Simulation summary

With DFT-r2SCAN, we obtain for CuIn₃P₂Se₂ in P4̄m2, tetragonal a net magnetic moment of 0.00 μB/formula unit.
With r²SCAN+rVV10, we obtain for Ba4OCl6 in P63mc a net magnetic moment of 0.00 μB/formula unit.